Task: estimate the r²SCAN result for FeMnNi₃Pd₂Pt in Pm (at 3 GPa).
Answer: average DOS within approximately ±0.2 eV of the Fermi level 0.723 states/eV per atom, DOS spin polarization near EF -58.93 % and largest atomic spin magnetic moment 3.751 μ_B

Q: What does r2SCAN+U give for FFeO₃Te in P2₁/c (at a temperature of 300 K)?
A: The intragrain lattice thermal conductivity along a for a grain size of 100 nm is 3.4 W/m·K, the phonon thermal conductivity in the b direction inside one 100 nm grain is 2.8 W/m·K and the phonon thermal conductivity in the c direction inside one 100 nm grain is 3.4 W/m·K.

Q: What does HSE06 give for CuLi₃S₂ in Ibam?
A: The calculated direct band gap is 3.10 eV and the calculated Eg^SOC is 3.08 eV.

Q: What does BEEF-vdW give for Ge₄NiPtY₂Zn₂ in C222?
A: The average DOS within approximately ±0.4 eV of the Fermi level is 0.255 states/eV per atom and the ΔE_mix vs. I4̄m2 YZnNiGe₂ and I4̄m2 YZnPtGe₂ is -4.702 meV per atom.

Q: What does r2SCAN with spin–orbit coupling give for p-type carriers in O₃₃Ta₁₂W in C2 (remark: The holes are so heavy that they may hop rather than move in bands, which the calculation assumes)?
A: The maximum PF/τ at 300 K is 3.1 ×10¹⁰ W/(m K² s), the maximum PF/τ at 600 K is 4.5 ×10¹⁰ W/(m K² s) and the maximum PF/τ at 900 K is 5.2 ×10¹⁰ W/(m K² s).

Task: estimate the r2SCAN+rVV10 with HSE06 band edges result for the TiO₂(110) [P4₂/mnm]/tetragonal HfSiO₄(100) heterojunction.
Answer: hole barrier from the film into the substrate 1.60 eV and electron barrier from the substrate into the film -2.32 eV

Task: estimate the DD-r2SCANH result for scheelite-type BaWO4 in I41/a (+1% biaxial strain in the (001) plane).
Answer: calculated energy gap 7.92 eV

Task: estimate the r²SCAN result for Mg3In in I4/mmm.
Answer: ε1 at 633 nm -33 and imaginary part of the dielectric function at 633 nm 15

Task: estimate the r2SCAN with spin–orbit coupling result for p-type carriers in AlInSrTe₄ in P4/nbm (remark: The undoped crystal's own electrons and holes change the coefficient by 10 μV/K or more up to 10¹⁸ per cm³ at 900 K, and the second set's often at heavier doping and lower temperature too. Those values hang on the gap, and on giving electrons and holes the same relaxation time. r2SCAN usually makes a gap too narrow. HSE06 gives these bands a gap of 1.27 eV).
Answer: maximum PF/τ at 300 K 10 ×10¹⁰ W/(m K² s), maximum PF/τ at 600 K 22 ×10¹⁰ W/(m K² s) and maximum PF/τ at 900 K 30 ×10¹⁰ W/(m K² s)

Q: What does r2SCAN+U+rVV10 give for F₈NbNi in P1̄?
A: The E_form is -2.72 eV per atom.

Task: estimate the r2SCAN+D3(BJ) result for C₄F₁₂P₂ in P1̄ (at 1.5 GPa).
Answer: min. optical phonon freq. at Γ (imag. as negative) 29.72 cm^-1

Q: What does r²SCAN give for GeHf₂O₈Zr in I4̄2m?
A: The mean on-site force constant Φii of Hf is 376 N/m, the mean on-site force constant Φii of Zr is 333 N/m, the mean on-site force constant Φii of Ge is 521 N/m and the mean on-site force constant Φii of O is 250 N/m.

Task: estimate the r²SCAN result for ZrCu8In3 in P3m1.
Answer: volume-normalized absorption cross section of a small nanosphere in water (400–700 nm) 16 μm²/μm³ and volume-normalized absorption cross section of a small nanosphere in water (700–1350 nm) 2.6 μm²/μm³

Q: What does r²SCAN give for silver copper sulfide in Pnma?
A: The ε∞ is 10.5, the ε_ionic is 5.44, the refractive index n is 3.25, the Δn is 0.501, the normal-incidence reflectance below the band gap is 0.280 and the electronic polarizability volume is 9.70 Å³ per formula unit.

Task: estimate the r²SCAN result for RbCuBeSe2 in Cmme.
Answer: calculated energy gap 2.05 eV

Task: estimate the r²SCAN result for NbPt₁₄Ti in P4/mmm.
Answer: interband ε2 at 0.5 eV 106, interband ε2 at 0.75 eV 73, interband ε2 at 1 eV 45, interband ε2 at 1.25 eV 55, interband ε2 at 1.5 eV 66 and interband ε2 at 2 eV 36

Task: estimate the r²SCAN result for ScPd4CuGa2 in P4/mmm.
Answer: principal component of the electric field gradient at the scandium site 0.29 ×10²¹ V/m², ηQ(Sc) 0.00, absolute value of eQV_zz/h at the scandium nucleus 1.57 MHz, max. NQR freq. (Sc) 0.336 MHz, principal component of the electric field gradient at the palladium site -5.30 ×10²¹ V/m² and ηQ(Pd) 0.85

Q: What does r2SCAN+rVV10 give for NaUCl4 in C2/m?
A: The m(U) is 2.67 μ_B.

Task: estimate the r²SCAN result for CaGeO3 in C2/c.
Answer: E_form -2.50 eV per atom
In experiments on CaGeO3 (triclinic, P-1), the formation enthalpy is -1285.3 kJ/mol, or -2.6642 eV/atom (298 K).

Q: What does rev-vdW-DF2 give for Bi2OS2 in P4/nmm (at 8 GPa)?
A: The volume is 19.8 Å³/atom.

Q: What does r2SCAN+rVV10 give for Cd2GaAsS2 in P3m1?
A: The net spin moment is 0.00 μ_B/atom.

Task: estimate the r²SCAN result for Cd2Si2Sb3P in C2.
Answer: average electron effective mass 0.11 m₀

Q: What does r2SCAN+rVV10 give for BaBiSn in Immm?
A: The principal component of the electric field gradient at the barium site is 1.04 ×10²¹ V/m², the ηQ(Ba) is 0.05, the absolute value of eQV_zz/h at the barium nucleus is 5.93 MHz, the max. NQR freq. (Ba) is 2.97 MHz, the principal component of the electric field gradient at the tin site is -10.3 ×10²¹ V/m² and the ηQ(Sn) is 0.84.

Task: estimate the r²SCAN result for Y3PO3 in C2/m.
Answer: stiffness coefficient c44 28.7 GPa, stiffness coefficient c55 49.3 GPa, stiffness coefficient c66 28.9 GPa, stiffness coefficient c15 -15.1 GPa, stiffness coefficient c25 7.0 GPa and stiffness coefficient c35 26.8 GPa